Computed values

formula & space group & theory & d(log moment)/d(log volume) & K [GPa] \\
\hline
tetragonal HfMnRhPt & I$\bar{4}$m2 & r²SCAN & 0.25 & 186 \\
Ba2MnPd4As3 & P-4m2 & r²SCAN & 0.21 & 84.3 \\